magnesium scandium nitride MgSc2N (P63/mmc) by r2SCAN meta-GGA → cell parameter a 3.238 angstrom, cell length c 15.76 angstrom, crystal density 2.976 g cm⁻³, mean nearest-neighbour distance 2.482 angstrom
Sr10Mg5W3Mo2O30 (I4/m) by r2SCAN meta-GGA → Mo-site Vzz 0.59 ×10²¹ V/m², Mo-site field-gradient asymmetry parameter 0.00, magnitude of e²qQ/h at the Mo site 0.313 MHz, highest Mo NQR frequency 0.094 MHz
CoPd4Cu (P4/mmm) by r2SCAN meta-GGA → D(EF) 0.76 per eV per atom
intermetallic Ca2MgZn2 (Cmmm) by r2SCAN meta-GGA → calcium 3d density of states at the Fermi energy per eV per calcium atom 0.72, zinc 3d density of states at the Fermi energy per eV per zinc atom 0.005
C11H10N4O3 (P-1) by r²SCAN+rVV10 → second-order elastic constant C24 11.7 GPa, second-order elastic constant C25 4.6 GPa, second-order elastic constant C26 7.8 GPa, second-order elastic constant C34 10.5 GPa, second-order elastic constant C35 -1.9 GPa, second-order elastic constant C36 0.2 GPa
intermetallic MnCuCoAl (F-43m) by HSE06 hybrid DFT → calculated bandgap energy 0.00 eV
erbium actinium oxide ErAcO3 (Pnma) by r2SCAN meta-GGA → DOS effective mass md* of the conduction band 0.36 m0, effective conduction band density of states (300 K) 5.3e+18 cm⁻³, energy separation between the two lowest conduction bands 0.28 eV, hole effective mass 3.3 m0, hole density-of-states effective mass 6.9 m0, VB effective density of states at 300 K 4.6e+20 cm⁻³
intermetallic Ba3Cu4Zn2 (C2/m) by r2SCAN meta-GGA → imaginary dielectric function ε2 (interband only) at 0.5 eV 82, imaginary dielectric function ε2 (interband only) at 0.75 eV 48, imaginary dielectric function ε2 (interband only) at 1 eV 34, imaginary dielectric function ε2 (interband only) at 1.25 eV 26, imaginary dielectric function ε2 (interband only) at 1.5 eV 19, imaginary dielectric function ε2 (interband only) at 2 eV 11
As2Se3 (arsenic triselenide) (P-1), Br on the Se site, site 2i at 0.32 0.78 0.89, in the growth that favours it most by r²SCAN+rVV10 with HSE06 band edges → defect formation energy at mid-gap 1.45 eV
barium silver arsenide Ba2AgAs (Fm-3m) by BEEF-vdW (remark: without LO-TO splitting) → ω_max(Γ) 90 cm⁻¹
zinc blende indium phosphide, C_i migration, net charge 0, unpaired electrons: 2 by CCSD(T) embedded in RPA+ (remark: If the spin changes on the way, to 0 unpaired electrons, the barrier in r2SCAN could be as low as 1.05 eV; If the spin changes on the way, to 0 unpaired electrons, the barrier in HSE06 could be as low as 1.12 eV; The region's orbitals weren't clearly set apart from the rest in both structures, so the two regions may not be alike; The program warned of embedding_orbital_count_uncertain) → migration energy for three-dimensional diffusion 1.26 eV
orthorhombic scandium tungstate by r²SCAN shifted to the HSE06 gap → refractive index n along [100] at λ = 589 nm 1.81, index of refraction for b-polarized light (589 nm) 1.82, refractive index for 589 nm light polarised parallel to the c-axis 1.81
BaMn3(P2O7)2 (P21/c), (010) facet, O (out of MnO3) termination above PO, O, MnO2 (out of MnO3) and O by r²SCAN+U → outward relaxation of surface O atoms relative to the slab center 0.16 angstrom
intermetallic ZnTi5 (P-6m2), on the lattice of MgTi5 by r2SCAN meta-GGA → mean nearest-neighbour distance 2.889 angstrom, average distance from the Zn site to its 12 nearest neighbors 2.948 angstrom
GaB2P2Sb (P3m1) by WC → calculated smallest valence-to-conduction band gap at the same k-point 0.447 eV
Zn4S2SeTe (Pm), -2.4% biaxial strain in the (001) plane by HSE06 hybrid DFT → electron band mass 0.19 m0
intermetallic La6Ru3Bi (P21/m) by r2SCAN meta-GGA → Bi-site Vzz 14.9 ×10²¹ V/m², Bi-site field-gradient asymmetry parameter 0.67, magnitude of e²qQ/h at the Bi site 152 MHz, highest Bi NQR frequency 24.4 MHz
Ag2TiSTe2 (Cmc21) by r2SCAN meta-GGA (remark: doubtful: the cells may differ in a second way, such as a distortion that only some of them made, so their differences needn't come from the stated change) → crystal density 6.323 g cm⁻³, mean nearest-neighbour distance 2.522 angstrom, cell parameter a 13.43 angstrom, b 6.807 angstrom, cell length c 6.329 angstrom, average bond length from S to its 4 closest atoms 2.457 angstrom
SrGaB2S3O3 (P1) by HSE06 hybrid DFT (remark: doubtful: the cell and its end members may not have kept one structure) → SrGaB2O6–SrGaB2S6 mixing energy (R-3 endmembers as reference) -77.78 meV/atom
K3Cd2SbO6 (C2/m), Sb on the Cd site by r²SCAN with HSE06 band edges (remark: further charges may be stable) → spectral width of the emission at T = 300 K (h⁺ capture, initial q = +1) 0.62 eV
barium palladium oxide BaPdO3 (C2/m) by r2SCAN meta-GGA → mh* (8° from c) 1.9 m0, mh at 8° to the (100) plane normal 4.1 m0, mh* (∥ b) 7.4 m0
Pd7Au2 (P-31m) by r2SCAN meta-GGA → log-log slope of magnetic moment versus volume 0.73, B 176 GPa
stannite-type copper manganese tin selenide, -1% biaxial strain in the (001) plane by DFT (PBEsol) → min. optical phonon freq. at Γ (imag. as negative) 53.71 cm⁻¹
SeOF2 (seleninyl fluoride) (P1), at 3 GPa by r²SCAN+D3(BJ) → min. optical phonon freq. at Γ (imag. as negative) 133.8 cm⁻¹
ZrTiSe4 (P2/m) by r²SCAN with spin–orbit coupling (remark: The undoped crystal's own electrons and holes change the coefficient by 10 μV/K or more up to 10¹⁹ per cm³ at 300 K, up to 10²⁰ at 600 K and up to 10²⁰ at 900 K, and the second set's often at heavier doping and lower temperature too. Those values hang on the overlap, and on giving electrons and holes the same relaxation time. r2SCAN can close a real gap. HSE06 gives these bands a gap of 0.23 eV) → undoped Seebeck coefficient along the best-conducting direction at 300 K 18 uV/K, undoped Seebeck coefficient along the best-conducting direction at 600 K -8 uV/K, undoped Seebeck coefficient along the best-conducting direction at 900 K -15 uV/K, undoped Seebeck coefficient along the second-best conducting direction at 300 K 9 uV/K, undoped Seebeck coefficient along the second-best conducting direction at 600 K 16 uV/K, undoped Seebeck coefficient along the second-best conducting direction at 900 K 13 uV/K
intermetallic Ta6W (C2/m) by r2SCAN meta-GGA → formation energy per atom -0.03 eV atom⁻¹
BaCoV2O8 (P-3), at 300 K by r²SCAN+U → phonon frequency at which cumulative κ_lat reaches 50% of the total 57 cm⁻¹, phonon frequency at which cumulative κ_lat reaches 90% of the total 361 cm⁻¹
V3MoRu2 (P4/mmm) by r2SCAN meta-GGA → Drude plasma energy ħΩ_p 4.16 eV, Fermi velocity vF (rms) 3.54 ×10⁵ m/s, resistivity–mean free path product (ρλ) 11.5 ×10⁻¹⁶ Ω m², smallest intraband plasma frequency 3.58 eV, largest principal plasma frequency 4.42 eV, resistivity–mean free path product along the best axis 10.1 ×10⁻¹⁶ Ω m²
orthorhombic platinum silicide (Pnma), (001) facet, Si termination above Pt by r2SCAN meta-GGA → outward relaxation of surface Si atoms relative to the slab center 0.01 angstrom
intermetallic MnVCo6Ga4 (C2/m) by r2SCAN meta-GGA (remark: doubtful) → volume 11.7 Å³ per atom
tin tungsten oxide SnW3O9 (P6/mmm) by r2SCAN meta-GGA → formation energy per atom -2.12 eV atom⁻¹
Cs3Tl2Te4 (C2/c) by r²SCAN+rVV10 → formation energy per atom -0.79 eV atom⁻¹